Simulation summary

With PBEsol, we obtain for Au2CdSiS4 [#121] a cell volume (16 atoms) of 341.1 Å³.
Calculations on TbTeBr [#59] with rev-vdW-DF2 yield a cell volume (Z = 2) of 208.3 Å³.
With r2SCAN+U, we obtain for Fe3SiO5 [C2/m] a cell volume of 379.1 Å³ and a number of atoms in the cell of 36.
With r2SCAN+rVV10, we obtain for Pd3P4S2 [#61] a cell volume of 635.0 Å³, a number of formula units Z of 4 and a volume per atom of 17.64 Å³.
Calculations on VRuSi [#216] with r²SCAN yield a cell volume of 184.4 Å³ and a number of formula units Z of 4.
With PBEsol, we obtain for calcium tellurite (CaTeO3) [#14] a cell volume (20 atoms) of 300.4 Å³.
Calculations on Na4IBr3 [#221] with r²SCAN yield a cell volume of 226.8 Å³, a number of formula units Z of 1 and a volume per atom of 28.35 Å³.
With rev-vdW-DF2, we obtain for Si3I6Cl2 [C2] a cell volume (Z = 2) of 815.1 Å³.
With r2SCAN+U+rVV10, we obtain for K2MnI2Cl2 [#12] a cell volume (Z = 2) of 457.9 Å³.
Calculations on magnesium silicon arsenide (MgSiAs2) [#33] with LDA yield a cell volume (16 atoms) of 368.1 Å³.
With r²SCAN, we obtain for Sc2CuSn6 [#65] a cell volume (18 atoms) of 413.5 Å³.
With r2SCAN+rVV10, we obtain for AlSCl [#31] a cell volume (6 atoms) of 140.8 Å³.
Calculations on InGaAlAs3 [#44] with PBE yield a cell volume of 306.2 Å³ and a number of formula units Z of 2.
With r²SCAN, we obtain for In4NP3 [#156] a cell volume of 184.6 Å³ and a number of formula units Z of 1.
Calculations on Ti3VC2 [#166] with N12 yield a cell volume (hexagonal axes, Z = 6) of 436.2 Å³.
Calculations on BaAg2SiTe2S2 [C2] with r2SCAN+rVV10 yield a cell volume of 426.7 Å³ and a number of atoms in the cell of 16.
With r²SCAN, we obtain for Na2(BF4)(BH4) [#5] a cell volume of 500.6 Å³, a number of formula units Z of 4 and a volume per atom of 10.43 Å³.
With PBEsol, we obtain for InBAs2 [#160] a cell volume (hexagonal axes, 12 atoms) of 244.5 Å³.
Calculations on Li3PoO3(OH) [#11] with r2SCAN+rVV10 yield a cell volume of 199.8 Å³ and a number of formula units Z of 2.
Calculations on Al2VS4 [#156] with r²SCAN yield a cell volume (Z = 2) of 277.9 Å³.
With r²SCAN, we obtain for Sr2Ca2Sb2S [#139] a cell volume of 461.7 Å³ and a number of atoms in the cell of 14.
Calculations on Sb4PO4I [#12] with PBEsol yield a cell volume (Z = 2) of 358.2 Å³.
With PBEsol, we obtain for Li2AgBi [#216] a cell volume (16 atoms) of 305.2 Å³.
With r²SCAN, we obtain for antifluorite Mg2Sn [Fm-3m] a cell volume of 310.0 Å³ and a number of formula units Z of 4.
Calculations on CuZnAuSiTe4 [#82] with HSE06 yield a cell volume (Z = 2) of 450.4 Å³.
With PET-OMat-S (machine-learned potential), we obtain for Ge2Si [#225] a cell volume (Z = 4) of 233.4 Å³.
With LDA, we obtain for zinc silicon nitride (ZnSiN2) [#187] a cell volume of 44.79 Å³ and a number of formula units Z of 1.
Calculations on TaWRe2P4 [#42] with r2SCAN+SOC yield a cell volume (32 atoms) of 463.8 Å³ and a volume per atom of 14.50 Å³.
Calculations on Mg10Ag3Au3 [#189] with r²SCAN yield a cell volume (16 atoms) of 309.6 Å³.
Calculations on LaCu [#63] with r²SCAN yield a cell volume (8 atoms) of 199.8 Å³ and a volume per atom of 24.97 Å³.
Calculations on Y2AlN3 [#71] with CHGNet 0.3.0 (machine-learned potential) yield a cell volume of 155.1 Å³ and a number of atoms in the cell of 12.
With r2SCAN+rVV10, we obtain for Ge4Se3S [Cm] a cell volume of 410.7 Å³ and a number of atoms in the cell of 16.